Simulation summary

Task: estimate the r²SCAN+rVV10 result for BaYCuTe3 (barium yttrium copper telluride) in No. 63.
Answer: shear elastic modulus 21.3 GPa, E-modulus 54.7 GPa, Poisson's ratio (μ) 0.28, density 6.03 g cm⁻³, incompressibility K 41.7 GPa and elastic anisotropy (universal index) 1.6